{"formula": "AgIF6", "sg": "Fm-3m", "xc": "SCAN", "unit cell volume (32 atoms) [Å³]": 665.0, "volume per atom [Å³]": 20.78}
{"formula": "As₂Rb₂Si", "sg": "Ibam", "xc": "r²SCAN", "unit cell volume (Z = 4) [Å³]": 649.6}
{"formula": "MgHg₂Zn₂Se₅ (magnesium mercury zinc selenide)", "sg": "I4̄m2", "xc": "vdW-DF-cx", "unit cell volume [Å³]": 519.4, "number of atoms in the cell": 20}
{"formula": "cotunnite HfO2", "sg": "Pnma", "xc": "PET-OMAD-S (machine-learned potential)", "unit cell volume (12 atoms) [Å³]": 116.6}
{"formula": "CsMg₄P₃ (cesium magnesium phosphide)", "sg": "P4/mmm", "xc": "vdW-DF3-opt1", "unit cell volume (Z = 1) [Å³]": 196.3}
{"formula": "CsRbV₂P₄ (cesium rubidium vanadium phosphide)", "sg": "F4̄3m", "xc": "optB88-vdW", "unit cell volume [Å³]": 1049, "number of formula units Z": 4}
{"formula": "CSb₇", "sg": "R3m", "xc": "r²SCAN+rVV10", "unit cell volume (hexagonal axes, Z = 3) [Å³]": 690.0}
{"formula": "Ca-Ga-Al compound CaGa₃Al₄", "sg": "P4/mmm", "xc": "r²SCAN+D4", "unit cell volume [Å³]": 153.9, "number of formula units Z": 1}
{"formula": "Ti-Mn-Co compound Ti₄MnCo", "sg": "P2/m", "xc": "HSE06", "unit cell volume [Å³]": 84.70, "number of atoms in the cell": 6}
{"formula": "EuGeIn₂Si", "sg": "I4mm", "xc": "SevenNet-0 (machine-learned potential)", "unit cell volume (Z = 2) [Å³]": 250.7}
{"formula": "Ti₄ZnPbC₂ (titanium zinc lead carbide)", "sg": "P6̄m2", "xc": "PBEsol", "unit cell volume (8 atoms) [Å³]": 114.4, "volume per atom [Å³]": 14.30}
{"formula": "TlNiCl₃ (thallium nickel chloride)", "sg": "P6₃/mmc", "xc": "r²SCAN+U", "unit cell volume [Å³]": 241.6, "number of formula units Z": 2}
{"formula": "MgMnF4", "sg": "C2/c", "xc": "r²SCAN+U", "unit cell volume (24 atoms) [Å³]": 274.3}
{"formula": "CdI2-type HfS₂", "xc": "LDA", "unit cell volume (3 atoms) [Å³]": 62.07}
{"formula": "Ti2SSeTe2", "sg": "P3m1", "xc": "BEEF-vdW", "unit cell volume [Å³]": 155.7, "number of atoms in the cell": 6}
{"formula": "Cs₂Ag₂CrTe₄ (cesium silver chromium telluride)", "sg": "C2/m", "xc": "SevenNet-0 (machine-learned potential)", "unit cell volume [Å³]": 603.3, "number of atoms in the cell": 18}
{"formula": "Ti₃InO (titanium indium oxide)", "sg": "Cmcm", "xc": "r²SCAN", "unit cell volume [Å³]": 297.4, "number of formula units Z": 4, "volume per atom [Å³]": 14.87}
{"formula": "Sr₂CaMoO₆ (strontium calcium molybdenum oxide)", "sg": "Fm3̄m", "xc": "PBEsol", "unit cell volume [Å³]": 556.1, "number of atoms in the cell": 40}
{"formula": "GaAlSb₂ (gallium aluminum antimonide)", "sg": "I4̄2d", "xc": "r²SCAN+rVV10", "unit cell volume (16 atoms) [Å³]": 461.3}
{"formula": "HfTi2Zn3", "sg": "P4/mmm", "xc": "PET-OMat-S (machine-learned potential)", "unit cell volume [Å³]": 98.25, "number of atoms in the cell": 6}
{"formula": "LiThAlSi₂ (lithium thorium aluminum silicide)", "sg": "I4̄m2", "xc": "r²SCAN", "unit cell volume (10 atoms) [Å³]": 184.8, "volume per atom [Å³]": 18.48}
{"formula": "AuCoPd2As2", "sg": "P-4m2", "xc": "PBEsol", "unit cell volume (Z = 1) [Å³]": 92.29, "volume per atom [Å³]": 15.38}
{"formula": "PtAg3Zn4", "sg": "P4/mmm", "xc": "SevenNet-l3i5 (machine-learned potential)", "unit cell volume [Å³]": 128.0, "number of atoms in the cell": 8, "volume per atom [Å³]": 15.99}
{"formula": "TiIrGe (titanium iridium germanide)", "sg": "F4̄3m", "xc": "r²SCAN", "unit cell volume [Å³]": 207.7, "number of atoms in the cell": 12}